formula	space group	functional	remark	magnetic moment [μB per formula unit]
BaGeF6	R-3m	PBE0	-	0.00
trigonal Nd2O3	#164	r2SCAN	doubtful: the cell isn't fully relaxed; other calculations of this phase find no net moment	6.0
triclinic Cu5GePd4	#2	r2SCAN	-	0.00
KFeO2	R-3m	r²SCAN+U	-	0.00
hexagonal Pd2Si	-	HSE06+D3	-	0.00
orthorhombic B2NdOsRe	#43	r2SCAN	4f moments left out	0.00
orthorhombic F6InMgMo	#74	r²SCAN+U	-	0.00
trigonal Fe2MnNi	#156	r²SCAN+rVV10	another spin order may be lower	10.03
rhombohedral Co4Si3	#148	r2SCAN	-	4.00
GdAg2Zn9	P63/mmc	PBE+U	another spin order may be lower	7.36
KCuCd3S4	Cm	r2SCAN	-	0.00
Hg3ReF6	C2/m	r²SCAN+rVV10	-	1.95
bunsenite (NiO)	-	r²SCAN+U+rVV10	-	0.00
cubic SbTl	#221	LDA	-	0.00
orthorhombic Al2O8PV	#38	r2SCAN	-	0.00
monoclinic Cd2O5S	#12	r²SCAN+D4	-	0.00
FePt2Ni2	C2/m	r2SCAN	another spin order may be lower	4.83
NiCu	R-3m	AM05	-	0.39
tetragonal MoO8SiTa2	#115	PBE	another spin order may be lower	3.02
trigonal Li3Na3NiO6Zn2	#157	HSE06	another spin order may be lower	2.00
orthorhombic GeTi	#63	r2SCAN	-	0.00
FeCo2Pd	Pmmm	PBEsol	another spin order may be lower	6.3
monoclinic MgN2Zn2	#12	HSE06	-	0.00
rhombohedral As3NaZn4	#166	r2SCAN	-	0.00
Mn6PtGe	I422	r2SCAN	-	0.00
cubic AlLa3O	#221	r2SCAN	-	0.00
Nb4Co2N	Fd-3m	r2SCAN	-	3.02
palmierite-type Ba3O8V2	-	HSE06	-	0.00
tetragonal IrNiZr4	#97	r2SCAN	-	0.00
tetragonal Br2Na4O	#139	r²SCAN+rVV10	-	0.00
Nb6IrSi	F4132	r2SCAN	-	0.00
tetragonal BaO4Ru	#141	HSE06	-	0.00